Formula & Space group & Functional & Result \\
\hline
Ge2 Ru2 Th1 & I4/mmm & DFT (r2SCAN) & magnetic moment 0.00 μB/formula unit \\
rhombohedral barium titanate & - & hybrid DFT (HSE06) & net magnetic moment 0.00 μB per formula unit \\